ZnGa₂Se₂S₂ (C2, No. 5), holes
functional: HSE06 + SOC
Seebeck coefficient at 900 K (doping 1e+18 per cm³): 716 μV/K
Seebeck coefficient at 900 K (doping 1e+19 per cm³): 519 μV/K
Seebeck coefficient at 900 K (doping 1e+20 per cm³): 327 μV/K
Seebeck coefficient at 900 K (doping 1e+21 per cm³): 164 μV/K

Ba₂AgBiO₆ (C2/m, No. 12)
functional: r²SCAN + SOC
valence spin splitting: 0.00 meV
valence spin splitting coefficient α: 0.00 eV Å
conduction spin splitting: 0.00 meV
conduction spin splitting coefficient α: 0.00 eV Å

KPbGeBr₅ (C2/c, No. 15)
functional: r²SCAN+rVV10
mean Bader basin volume (K): 22.6 Å³
mean Bader basin volume (Pb): 25.6 Å³
mean Bader basin volume (Ge): 20.6 Å³
mean Bader basin volume (Br): 39.9 Å³

HZO (Cmmm, No. 65), N_O, 4g (0.3, 0, 0), in the defect's most favourable growth limit
functional: r²SCAN with HSE06 band edges
formation energy with Fermi level at valence band top (charge +2): -0.27 eV
formation energy with Fermi level at valence band top (charge 0): 2.17 eV
formation energy with Fermi level at valence band top (charge -1): 3.96 eV

NbOCl₂Br (C2/m, No. 12), P = 2 GPa
functional: PET-OMat-S+D3(BJ) (machine-learned potential)
lowest optical phonon at the zone centre (negative if imaginary): -78.58 cm⁻¹

BaAsSe₃ (P2₁/c, No. 14), Hᵢ
functional: r²SCAN+rVV10 with HSE06 band edges
zero phonon line (hole capture at charge -1): 1.26 eV
relaxation energy (hole capture at charge -1): 0.61 eV
emission peak if radiative (hole capture at charge -1): 0.65 eV
emission width at 300 K (hole capture at charge -1): 0.42 eV

Ba3Ag2S4 (C2/m)
functional: r²SCAN+rVV10
mean Bader charge (Ag): 0.28 e
mean Bader charge (Ba): 1.45 e
mean Bader charge (S): -1.23 e

Re₂MoS₅Se (Cm, No. 8)
functional: rVV10
bulk modulus: 54 GPa